MgZr2N3 (Immm); r2SCAN meta-GGA; energy width ΔE of the transparent range above the lowest plasmon resonance 0.68 eV; photon-energy span of the hyperbolic band 0.74 eV; C* 26; L* colour parameter 52; CIELAB a* 26; b* component in CIE L*a*b* color space 6
Li5CaLaTe2 (P4/nmm); r2SCAN meta-GGA; energy width ΔE of the transparent range above the lowest plasmon resonance 0.00 eV; photon-energy span of the hyperbolic band 0.00 eV; C* 51; L* colour parameter 72; CIELAB a* 5; b* component in CIE L*a*b* color space 50